Task: estimate the r²SCAN result for Hf4FeSi (P4/mcc, #124).
Answer: cell volume 222.5 Å³ and number of atoms in the cell 12